Task: estimate the r2SCAN+rVV10 with HSE06 band edges result for In vacancy in wurtzite InSb in P63mc (remark: further charges may be stable).
Answer: (1+/2-) thermodynamic transition level above the valence band edge 0.18 eV and (1+/2-) thermodynamic transition level below the conduction band edge 0.19 eV

Q: What does r2SCAN with HSE06 band edges give for Fe replacing Ga (Fe_Ga) in triclinic GaPSeS3 in P1 (remark: further charges may be stable)?
A: The (1+/0) thermodynamic transition level above the valence band edge is 0.21 eV, the (1+/0) thermodynamic transition level below the conduction band edge is 2.92 eV, the (0/1-) thermodynamic transition level above the valence band edge is 1.47 eV and the (0/1-) thermodynamic transition level below the conduction band edge is 1.67 eV.